| Crystal | Space group | Theory | Result |
|---|---|---|---|
| AlIn5As6 | Cm | PBEsol | conventional cell volume (Z = 2) 654.4 Å³; volume per atom 27.27 Å³ |
| ScCaB4 | #191 | r2SCAN | conventional cell volume (Z = 1) 66.48 Å³ |
| WNbS2Se2 | P-6m2 | GFN1-xTB (tight binding) | conventional cell volume (Z = 1) 104.2 Å³ |
| ZrWCoSi2 | I-4m2 | PBEsol | conventional cell volume 149.2 Å³; number of atoms in the cell 10 |
| Ga2AsSb | #115 | PET-OMAD-S (machine-learned potential) | conventional cell volume 82.83 Å³; number of formula units Z 1; volume per atom 20.71 Å³ |
| RbAgBr2 | R-3m | LDA | conventional cell volume (hexagonal axes, 12 atoms) 333.0 Å³ |
| perovskite SnBaO3 | - | r2SCAN | conventional cell volume (5 atoms) 70.72 Å³ |
| SnAlAsO6 | #149 | HSE06 | conventional cell volume 87.93 Å³; number of atoms in the cell 9 |
| GaSnAgF6 | #149 | PET-OMat-S (machine-learned potential) | conventional cell volume (9 atoms) 143.2 Å³; volume per atom 15.91 Å³ |
| TaB | #62 | optB88-vdW | conventional cell volume (Z = 4) 90.78 Å³ |
| FeHf2N | #194 | r2SCAN | conventional cell volume (8 atoms) 116.0 Å³ |
| zinc-blende MgSe | - | PBEsol+D3(BJ) | conventional cell volume 202.5 Å³; number of atoms in the cell 8; volume per atom 25.32 Å³ |
| Zn2SSe | #156 | PBEsol | conventional cell volume 83.21 Å³; number of atoms in the cell 4 |
| Al3Rh2Ru2Ti2 | #139 | r2SCAN | conventional cell volume 253.4 Å³; number of atoms in the cell 18 |
| MgZr3P | Pm-3m | PBEsol | conventional cell volume (Z = 1) 115.5 Å³ |
| Mo8InLa15O48 | #8 | HSE06 | conventional cell volume 2316 Å³; number of formula units Z 2 |